Computed values

formula & space group & functional & remark & result \\
\hline
orthorhombic VFeNi4 & Cmmm, #65 & r²SCAN & doubtful & volume of the conventional unit cell 132.0 Å³; number of atoms in the cell 12 \\
tetragonal ordered Mg0.6Hg0.4Se & I-4m2, #119 & PET-MAD-S 1.6 (machine-learned potential) & - & conventional cell volume 554.3 Å³; number of atoms in the cell 20 \\
trigonal ScSnIO6 & P312, #149 & MACE-MPA-0 (machine-learned potential) & - & volume of the unit cell (Z = 1) 114.7 Å³; volume per atom 12.74 Å³ \\
ZrHf2S & Cmcm & vdW-DF-cx & - & cell volume V (16 atoms) 299.0 Å³ \\
hexagonal Ti4CdSiC2 & P-6m2, #187 & PET-OMat-S (machine-learned potential) & - & volume of the unit cell (Z = 1) 112.5 Å³ \\
InAl2GaSb4 & Pmm2 & MACE-MPA-0 (machine-learned potential) & - & unit cell volume 250.2 Å³; number of formula units Z 1 \\
tetragonal Ba2RuTiO6 & P4/mmm, #123 & GGA-PBE & - & volume of the unit cell (10 atoms) 131.1 Å³ \\
tetragonal Cs2Li2SeTe & P4mm, #99 & HSE & - & conventional cell volume 193.6 Å³; number of formula units Z 1 \\
tetragonal HfAuAg & P4/nmm, #129 & r²SCAN & - & unit cell volume 112.1 Å³; number of atoms in the cell 6 \\
Mn2Al & I4/mmm & r²SCAN & - & cell volume 81.06 Å³; number of atoms in the cell 6; volume per atom 13.51 Å³ \\
tetragonal BaY2Ag3 & P4/mmm, #123 & r²SCAN & - & cell volume V (Z = 1) 159.8 Å³; volume per atom 26.64 Å³ \\
cubic NaIn & Pm-3m, #221 & PET-OMAD-S (machine-learned potential) & - & cell volume V 50.96 Å³; number of formula units Z 1; volume per atom 25.48 Å³ \\
tetragonal GeTe3 & P4/mmm, #123 & r²SCAN & - & cell volume V (Z = 1) 119.8 Å³ \\
orthorhombic BaReN3 & Cmcm, #63 & r²SCAN+rVV10 & - & cell volume V 320.5 Å³; number of atoms in the cell 20 \\
Li3Co2O5 & C2 & r²SCAN+U & - & unit cell volume 316.8 Å³; number of atoms in the cell 40 \\
tetragonal ZrTaC2 & P4/mmm, #123 & GGA-PBE & - & volume of the conventional unit cell 48.19 Å³; number of atoms in the cell 4; volume per atom 12.05 Å³ \\
monoclinic Sr4BiSe2I & P2/m, #10 & r²SCAN+rVV10 & - & cell volume (Z = 1) 276.4 Å³ \\
tetragonal Mn3Fe5 & P4/mmm, #123 & r²SCAN & - & unit cell volume 99.92 Å³; number of atoms in the cell 8 \\
LiZnGaN2 & P-4m2 & HSE & - & volume of the unit cell 51.40 Å³; number of formula units Z 1; volume per atom 10.28 Å³ \\
KMgSb & P4/nmm & r²SCAN+rVV10 & - & cell volume V (Z = 2) 188.3 Å³ \\
trigonal Ga3P2As & P3m1, #156 & r²SCAN+rVV10 & - & unit cell volume (6 atoms) 125.3 Å³; volume per atom 20.88 Å³ \\
cubic NaYRuH6 & F-43m, #216 & PBE0 & - & unit cell volume 339.2 Å³; number of atoms in the cell 36 \\
triclinic Sb4O7 & P-1, #2 & MACE-MPA-0+D3(BJ) (machine-learned potential) & - & volume of the conventional unit cell 324.8 Å³; number of formula units Z 2 \\
c-sodium tetraselenophosphate & - & r²SCAN+rVV10 & - & cell volume V 379.8 Å³; number of atoms in the cell 16 \\
CdAs2O6 & P-31m & r²SCAN & - & unit cell volume 99.90 Å³; number of formula units Z 1; volume per atom 11.10 Å³ \\
monoclinic GaAl3N4 & Cm, #8 & r²SCAN & - & unit cell volume 170.4 Å³; number of formula units Z 2 \\
alpha-vanadium(V) oxide & - & HSE & doubtful: it relaxed to a cell whose proportions differ from the given one's by over 8% & volume of the unit cell (14 atoms) 189.4 Å³; volume per atom 13.53 Å³ \\
Ti7O9 & P-6 & GGA-PBE & - & volume of the unit cell (Z = 1) 152.5 Å³ \\
2H-InAgO2 & P63/mmc & r²SCAN & - & unit cell volume 118.5 Å³; number of formula units Z 2 \\
LiTa3B6 & P-1 & GGA-PBE & - & cell volume V 197.4 Å³; number of atoms in the cell 20 \\
tetragonal Ag3Mg2F7 & I4/mmm, #139 & r²SCAN & - & unit cell volume 302.4 Å³; number of atoms in the cell 24 \\
monoclinic Fe2Rh3Pt2 & C2/m, #12 & HSE & not the ground state & unit cell volume 198.1 Å³; number of formula units Z 2 \\